{"compound": "L11 NiCu", "method": "EAM (force field)", "unit cell volume (hexagonal axes) [Å³]": 68.44, "number of formula units Z": 3}
{"compound": "Ru2ZrN3", "space_group": "I4/mmm", "method": "DFT (PBE)", "unit cell volume (12 atoms) [Å³]": 127.9}
{"compound": "SnAuNi", "space_group": "P63/mmc", "method": "r²SCAN+rVV10", "unit cell volume (6 atoms) [Å³]": 96.96, "volume per atom [Å³]": 16.16}
{"compound": "AlGa3O6", "space_group": "R3", "method": "MACE-MPA-0 (machine-learned potential)", "unit cell volume (hexagonal axes) [Å³]": 289.0, "number of formula units Z": 3}